Computed values

- BeFeHf$_2$ (space group Fm$\bar{3}$m): r2SCAN meta-GGA formation energy -0.1 eV/atom